DFT results

Compound & Space group & Theory & Result \\
\hline
orthorhombic FeCo2Pd2Pt intermetallic & Amm2, No. 38 & r2SCAN meta-GGA & shear modulus of elasticity 83 GPa; tensile modulus 217 GPa \\
triclinic C24H36N2O4S2 & P-1, No. 2 & r2SCAN+rVV10 shifted to the HSE06 gap & refractive index n at 41° from [100] (λ = 589 nm) 1.58; refractive index at 589 nm at 41° to the c axis 1.75; refractive index n at 50° from [100] (λ = 589 nm) 1.79 \\
CaPd7Te2 & I4/mmm & r2SCAN meta-GGA & NN Pd–Te separation 2.64 Å; NN Ca–Pd separation 2.91 Å; shortest Pd–Pd bond length 2.91 Å \\
cubic ScMgAuIn intermetallic & F-43m, No. 216 & r2SCAN meta-GGA & plasma energy 5.62 eV; rms Fermi velocity ⟨v_F²⟩^(1/2) 9.04 ×10⁵ m/s; interconnect figure of merit ρλ 14.2 ×10⁻¹⁶ Ω m² \\